compound; symmetry; case; method; result
ordered BaHf0.25Ti0.75O3; I4mm; Hf 4f7/2; DFT-HSE06; binding energy below the valence band edge 13.46 eV
foordite (Nb2O6Sn); -; Sn 3d, reference: white tin, in space group 141; DFT-r2SCAN; "binding energy below the valence band edge 485.13 eV; core-electron binding energy shift (ΔCEBE) 0.23 eV; initial-state shift -1.38 eV; core-level shift due to final-state effects 1.61 eV"
hexagonal GeSb4Te7; P-3m1; Sb 3d, reference: antimony, in space group 166; DFT-r2SCAN; "binding energy below the valence band edge 528.77 eV; core-electron binding energy shift (ΔCEBE) 0.57 eV; initial-state shift 0.36 eV; core-level shift due to final-state effects 0.21 eV"
CsCrCl3; C2/c; Cs 3d5/2 core level; DFT-HSE06; binding energy below the valence band edge 719.90 eV
BaNi4O8; R-3m; Ba 3d5/2; DFT-HSE06; binding energy below the valence band edge 774.38 eV
wurtzstannite CdCu2GeS4; -; S 2p, reference: 2H-TaS2, in space group 194; DFT-r2SCAN; "binding energy below the valence band edge 162.24 eV; core-electron binding energy shift (ΔCEBE) 1.43 eV; initial-state shift 0.96 eV; core-level shift due to final-state effects 0.46 eV"
ordered Mg0.5Zn0.5Se; I-42d; Mg 2p, reference: magnesium, in space group 194; DFT-r2SCAN; "binding energy below the valence band edge 49.34 eV; core-electron binding energy shift (ΔCEBE) -0.16 eV; initial-state shift -1.44 eV; core-level shift due to final-state effects 1.28 eV"
Sr2CuO3; Immm; Sr 3d core level, reference: strontium, in space group 225; DFT-r2SCAN; "binding energy below the valence band edge 131.83 eV; core-electron binding energy shift (ΔCEBE) -2.37 eV; initial-state shift -3.73 eV; core-level shift due to final-state effects 1.35 eV"
As2CaMg2; P-3m1; As 3d5/2; DFT-HSE06; binding energy below the valence band edge 39.31 eV
2H-AlCuO2; P63/mmc; Al 2p, reference: aluminium, in space group 225; DFT-r2SCAN; "binding energy below the valence band edge 73.63 eV; core-electron binding energy shift (ΔCEBE) 0.93 eV; initial-state shift -1.07 eV; core-level shift due to final-state effects 2.00 eV"
O8Sn3Ti; Immm; Ti 2p, reference: titanium, in space group 194; DFT-r2SCAN; "binding energy below the valence band edge 456.11 eV; core-electron binding energy shift (ΔCEBE) 2.31 eV; initial-state shift 0.49 eV; core-level shift due to final-state effects 1.82 eV"
CsFe2S3; Cmcm; S 2p, reference: 2H-TaS2, in space group 194; DFT-r2SCAN; "binding energy below the valence band edge 161.01 eV; core-electron binding energy shift (ΔCEBE) 0.20 eV; initial-state shift -0.20 eV; core-level shift due to final-state effects 0.40 eV"
BBaFO3Zn; P-6; Ba 3d, reference: barium, in space group 229; DFT-r2SCAN; "binding energy below the valence band edge 778.69 eV; core-electron binding energy shift (ΔCEBE) -1.81 eV; initial-state shift -4.21 eV; core-level shift due to final-state effects 2.40 eV"
BaAl4O7; Pnma; Ba 3d5/2 core level; DFT-HSE06; binding energy below the valence band edge 774.06 eV
wurtzite-stannite Cu2Se4SiZn; -; Se 3d5/2; DFT-HSE06; binding energy below the valence band edge 53.59 eV
AgGaMg2Te4; I-42m; Mg 2p3/2; DFT-HSE06; binding energy below the valence band edge 49.62 eV